Computed values

Within MACE-MPA-0 (machine-learned potential), BaSrHfPbO6 [Pmm2] is found to have a volume of the conventional unit cell of 153.0 Å³ and a number of atoms in the cell of 10.
Ga3AlPAs3 [R3m] was studied in PET-OMAD-S (machine-learned potential), where its volume of the conventional unit cell (hexagonal axes, 24 atoms) equals 530.3 Å³.
BaCa3Co2Na2N2 [Fmmm] was studied in PBEsol, where its volume of the conventional unit cell equals 806.3 Å³, its number of formula units Z equals 4 and its volume per atom equals 20.16 Å³.
cubic Tl [Im3̄m] was studied in PBE, where its volume of the conventional unit cell equals 62.96 Å³, its number of atoms in the cell equals 2 and its volume per atom equals 31.48 Å³.
Within r2SCAN-L, BaRu2AsP [I4mm] is found to have a volume of the conventional unit cell of 208.2 Å³, a number of formula units Z of 2 and a volume per atom of 20.82 Å³.
tetragonal AlGaInBSb₄ [I4̄] was studied in PET-OMAD-S (machine-learned potential), where its volume of the conventional unit cell equals 429.7 Å³ and its number of formula units Z equals 2.
Within r2SCAN+rVV10, monoclinic MgSiSe₃ [P2₁] is found to have a volume of the conventional unit cell of 525.2 Å³ and a number of atoms in the cell of 20.
Within r2SCAN, rhombohedral Zn₁₄Ni₃La₂ [R3̄m] is found to have a volume of the conventional unit cell (hexagonal axes, 57 atoms) of 881.2 Å³ and a volume per atom of 15.46 Å³.
tetragonal ordered Ba₀.₅Sr₀.₅Zn₂P₂ [P4/mmm] was studied in PBE0, where its volume of the conventional unit cell equals 208.2 Å³ and its number of atoms in the cell equals 10.
Within PET-MAD-S 1.6 (machine-learned potential), Li3Ag2HgAt6 [P31m] is found to have a volume of the conventional unit cell (12 atoms) of 468.0 Å³.
Within r2SCAN+D4, Si2H5Cl3 [Cm] is found to have a volume of the conventional unit cell (20 atoms) of 400.2 Å³.
tetragonal ReTaTi₂ [I4/mmm] was studied in BEEF-vdW, where its volume of the conventional unit cell equals 263.0 Å³ and its number of formula units Z equals 4.
orthorhombic C₇H₄EuO₅P [Pna2₁] was studied in r2SCAN+rVV10, where its volume of the conventional unit cell (Z = 4) equals 797.8 Å³.
Within PBEsol, orthorhombic SrPbO3 [Pnma] is found to have a volume of the conventional unit cell (Z = 4) of 293.8 Å³.
monoclinic Mo₂Ti₂ZrN₅ [C2/m] was studied in PET-OMat-S (machine-learned potential), where its volume of the conventional unit cell (Z = 2) equals 207.9 Å³.
3R-CuLaO₂ was studied in PET-OMAD-S (machine-learned potential), where its volume of the conventional unit cell (hexagonal axes) equals 216.1 Å³ and its number of formula units Z equals 3.
cubic InPtTa [F4̄3m] was studied in r2SCAN, where its volume of the conventional unit cell equals 241.0 Å³ and its number of atoms in the cell equals 12.
Within r2SCAN, tetragonal Zr₂PbO₂ [I4/mmm] is found to have a volume of the conventional unit cell of 163.0 Å³ and a number of formula units Z of 2.
Within PBEsol, Fe4Pd3Ni [I4/mmm] is found to have a volume of the conventional unit cell (16 atoms) of 201.8 Å³ and a volume per atom of 12.61 Å³.
Li3BaCd2P3 [P63/mmc] was studied in r2SCAN+rVV10, where its volume of the conventional unit cell (18 atoms) equals 358.9 Å³.
Within r2SCAN, omega-phase Al₇Cu₂Fe is found to have a volume of the conventional unit cell (40 atoms) of 575.2 Å³.
monoclinic SnCo₃Nb₃GeSi₂ [Pm] was studied in r2SCAN, where its volume of the conventional unit cell (10 atoms) equals 154.7 Å³.
Within EAM (force field), orthorhombic Au₄Pt [Immm] is found to have a volume of the conventional unit cell of 166.0 Å³ and a number of atoms in the cell of 10.
Within r2SCAN, rhombohedral Fe₁₅Mn₂Ce₂ [R3̄m] is found to have a volume of the conventional unit cell (hexagonal axes) of 808.3 Å³ and a number of atoms in the cell of 57.